Simulation summary

With LDA, we obtain for Zn₃SeTeS (Cc, #9) a volume of 22.4 Å³/atom.
Calculations on RbNdCr₂O₈ (P3̄m1, #164) with r2SCAN yield a volume of 19.4 Å³/atom.
Calculations on Cu3Nb2O8 (P-1) with r2SCAN yield a volume of 13.2 Å³/atom.
With HSE06, we obtain for Sr₈AgCu₁₅O₁₆ (C2/m, #12) a volume of 14.9 Å³/atom.
With r2SCAN, we obtain for TaNb₃Co₄P₄ (Pm, #6) (at 3 GPa) a volume of 12.4 Å³/atom.
Calculations on RbCo2Al9 (P6/mmm) with r2SCAN yield a volume of 17.7 Å³/atom.
With r2SCAN, we obtain for Ir₅Tl (Cmmm, #65) a volume of 15.4 Å³/atom.
With r2SCAN, we obtain for Bi₇Ti₄TaO₂₁ (C2, #5) a volume of 13.1 Å³/atom.
With r2SCAN+U, we obtain for K7Ba5Cu7O12 (C2/m) a volume of 19.7 Å³/atom.
Calculations on Hf₂Ni₃CuGa₂ (P3m1, #156) with PET-OMat-S (machine-learned potential) yield a volume of 14.6 Å³/atom.
Calculations on RbPbCuCl4 (P21/m) with r2SCAN+rVV10 yield a volume of 26.0 Å³/atom.
With r2SCAN, we obtain for V5B2As (I4/mcm) a volume of 11.2 Å³/atom.